PBEsol+DMFT predicts that YNiPtB<sub>2</sub>C (Cmme, #67) (1/1 superlattice) has a Sommerfeld coefficient of 6.120 mJ/(mol K²).

DFT-r2SCAN predicts that CaCuAl<sub>3</sub> (I4mm, #107) has an energy above the hull (EAH) of 21 meV/atom, an atomization energy per atom of 3.68 eV/atom, a Fermi-level density of states of 0.34 per eV per atom, a band value of the electronic specific heat coefficient of 4.05 mJ/(mol K²) and a D<sub>calc</sub> of 3.24 g/cm3.

DFT-r2SCAN gives V<sub>5</sub>Ir<sub>4</sub>Pd (P4/mmm, #123) an energy above the hull (EAH) of 66 meV/atom, an atomization energy per atom of 6.09 eV/atom, a Fermi-level density of states of 0.94 per eV per atom, a band value of the electronic specific heat coefficient of 22.1 mJ/(mol K²), a D<sub>calc</sub> of 13.63 g/cm3 and a SOC-corrected formation energy of -0.493 eV/atom.

DFT-r2SCAN gives Y<sub>2</sub>Mg<sub>3</sub>Ni<sub>2</sub> (Cmmm, #65) an energy above the hull (EAH) of 0.0 meV/atom, an atomization energy per atom of 3.49 eV/atom, a Fermi-level density of states of 0.63 per eV per atom, a band value of the electronic specific heat coefficient of 10.43 mJ/(mol K²) and a D<sub>calc</sub> of 4.06 g/cm3.

DFT-r2SCAN gives CaRu2Zn2C (P4/mmm) an energy above the hull (EAH) of 0.0 meV/atom, an atomization energy per atom of 4.40 eV/atom, a Fermi-level density of states of 0.46 per eV per atom, a band value of the electronic specific heat coefficient of 6.54 mJ/(mol K²) and a D<sub>calc</sub> of 6.99 g/cm3.

PBEsol, harmonic, at constant volume gives ordered In<sub>0.875</sub>Al<sub>0.125</sub>As (F-43m, #216) (element: In) a harmonic lattice specific heat at 298 K computed with the PBEsol functional of 47.2 J/(mol K).

PBEsol+DMFT predicts that a (110)-oriented surface of ScHfRhCo (F-43m, #216) (6.7 Å thick) has a Sommerfeld coefficient of 8.224 mJ/(mol K²).

DFT-r2SCAN gives Sr<sub>2</sub>Ni<sub>5</sub>Cu<sub>5</sub> (Pmmm, #47) an energy above the hull (EAH) of 43 meV/atom, an atomization energy per atom of 3.86 eV/atom, a Fermi-level density of states of 0.60 per eV per atom, a band value of the electronic specific heat coefficient of 17.0 mJ/(mol K²) and a D<sub>calc</sub> of 7.39 g/cm3.

PBEsol+DMFT gives ordered NiGeTe<sub>0.5</sub>Se<sub>0.5</sub> (P2<sub>1</sub>, #4) (fixed Pt<sub>2</sub>Ge<sub>2</sub>TeSe cell) a Sommerfeld coefficient of 2.424 mJ/(mol K²).

DFT-r2SCAN gives La2Pd5Sn3 (Ibam) an energy above the hull (EAH) of 53 meV/atom, an atomization energy per atom of 4.61 eV/atom, a Fermi-level density of states of 0.68 per eV per atom, a band value of the electronic specific heat coefficient of 16.0 mJ/(mol K²), a D<sub>calc</sub> of 8.82 g/cm3 and a SOC-corrected formation energy of -0.791 eV/atom.

PBEsol+DMFT gives Ni<sub>3</sub>Cu<sub>7</sub> (C2/m, #12) a Sommerfeld coefficient of 16.76 mJ/(mol K²).

r²SCAN+rVV10 gives PbBrCl (Pnma, #62) a phonon contribution to the entropy (T = 50 K) of 31.5 J/(mol K), a phonon contribution to the entropy (T = 100 K) of 67.8 J/(mol K), a phonon contribution to the entropy (T = 200 K) of 114.0 J/(mol K), a phonon contribution to the entropy (T = 298 K) of 142.8 J/(mol K), a phonon contribution to the entropy (T = 600 K) of 194.4 J/(mol K) and a phonon contribution to the entropy (T = 1000 K) of 232.5 J/(mol K).

DFT-r2SCAN predicts that BaCa<sub>2</sub>Zn<sub>2</sub>Si<sub>2</sub> (R-3m, #166) has an energy above the hull (EAH) of 104 meV/atom, an atomization energy per atom of 3.03 eV/atom, a Fermi-level density of states of 0.38 per eV per atom, a band value of the electronic specific heat coefficient of 6.23 mJ/(mol K²) and a D<sub>calc</sub> of 3.94 g/cm3.

r²SCAN+rVV10 gives In5Ga2Bi4 (P-1) an energy above the hull (EAH) of 95 meV/atom, an atomization energy per atom of 2.61 eV/atom, a Fermi-level density of states of 0.32 per eV per atom, a band value of the electronic specific heat coefficient of 8.4 mJ/(mol K²), a D<sub>calc</sub> of 8.25 g/cm3 and a SOC-corrected formation energy of 0.064 eV/atom.

DFT-r2SCAN gives Nb<sub>2</sub>Ru<sub>3</sub>Ir<sub>3</sub> (Pmmm, #47) an energy above the hull (EAH) of 4 meV/atom, an atomization energy per atom of 7.10 eV/atom, a Fermi-level density of states of 0.80 per eV per atom, a band value of the electronic specific heat coefficient of 15.20 mJ/(mol K²), a D<sub>calc</sub> of 15.1 g/cm3 and a SOC-corrected formation energy of -0.455 eV/atom.

DFT-r2SCAN predicts that ZrRh<sub>4</sub>Zn<sub>2</sub>Ge (P4/mmm, #123) has an energy above the hull (EAH) of 0.0 meV/atom, an atomization energy per atom of 5.01 eV/atom, a Fermi-level density of states of 0.20 per eV per atom, a band value of the electronic specific heat coefficient of 3.76 mJ/(mol K²) and a D<sub>calc</sub> of 10.22 g/cm3.